DFT results

[HISS] Ga2V2O7 (C2/m), (010) surface, 12.8 Å film: theoretical band gap = 3.04 eV
[r2SCAN] CuPt (C2/m, monoclinic): theoretical band gap = 0.00 eV
[HSE06] Cd3Mn2Te5 (I-4m2, tetragonal): theoretical band gap = 2.27 eV
[r2SCAN] TiGeO4 (I41md): theoretical band gap = 1.85 eV
[r2SCAN] F2HgK (Pm, monoclinic): theoretical band gap = 2.90 eV
[r2SCAN50] Hg2SeTe (P3m1, trigonal), cell parameters taken from Cd2SeTe: theoretical band gap = 1.59 eV
[HSE06] Ge3Si5 (I-42m, tetragonal): theoretical band gap = 1.04 eV
[r2SCAN] perovskite gadolinium scandate, +1% [100] uniaxial strain: theoretical band gap = 4.39 eV
[HSE06] AsBiNa2Te4 (P2/m, monoclinic): theoretical band gap = 1.15 eV
[HSE06] Co2Li3NiO6 (C2/m, monoclinic): theoretical band gap = 1.71 eV
[HSE06] CsInK2P2 (Ibam, orthorhombic): theoretical band gap = 1.40 eV
[optB86b-vdW] Ba3GeS5 (Pnma, orthorhombic): theoretical band gap = 2.02 eV [lab value: band gap = 3.0 eV (orthorhombic, single crystal)]
[GW (G₀W₀@r2SCAN)] Ba2H6Pt (Cmce, orthorhombic): theoretical band gap = 3.04 eV
[GW (G₀W₀@PBE)] Ba2BrH3 (P-3m1, trigonal), shear strain of +1.5% between the [11-20] and [1-100] directions: theoretical band gap = 3.61 eV
[HSE06] FeI4Rb2 (P21, monoclinic): theoretical band gap = 3.30 eV
[r2SCAN] HfPScTe (R3m, rhombohedral): theoretical band gap = 0.00 eV
[evGW0] AlInN2 (Pmc21, orthorhombic): theoretical band gap = 2.94 eV [lab value: Al0.5In0.5N (alloy, wurtzite, P63mc): optical gap = 2.56 eV (film, sputtered on sapphire, degenerate n-type 10^20-10^21 cm-3, Burstein-Moss shifted)]
[HSE06] Cu2Te3 (R-3m): theoretical band gap = 0.00 eV
[HSE06] Ge2Mg2S3Te (Cm, monoclinic): theoretical band gap = 1.19 eV
[HSE06] NbCoRuSn (F-43m): theoretical band gap = 0.62 eV
[HSE06] C4HfMoTi2 (C2/m, monoclinic), +1.5% equibiaxial strain in (001): theoretical band gap = 0.00 eV
[r2SCAN+rVV10] Br2PaSe (P21/m, monoclinic): theoretical band gap = 0.79 eV
[HISS] Bi4S3SeTe2 (R3m, rhombohedral): theoretical band gap = 0.65 eV
[HSE06] Co2NiGe2 (Pmma): theoretical band gap = 0.00 eV
[optPBE-vdW] CaSiZn (P63/mmc, hexagonal): theoretical band gap = 0.00 eV
[r2SCAN] C3H6CrN2O6 (P21/m): theoretical band gap = 1.55 eV
[HSE06] C5H4O2S3 (P21/c): theoretical band gap = 2.57 eV
[HSE06] GeRh2 (P63/mmc, hexagonal): theoretical band gap = 0.00 eV
[SOGGA] Cu3Al (Imm2): theoretical band gap = 0.00 eV
[PBEsol] Y2RePt3Si4 (P-4m2), +3% biaxial strain in the (001) plane: theoretical band gap = 0.00 eV
[an optimally tuned hybrid with spin-orbit coupling] BaHIS (P63mc, hexagonal): theoretical band gap = 5.94 eV
[HSE06] Ca2Cl2O2 (C2/m, monoclinic): theoretical band gap = 5.03 eV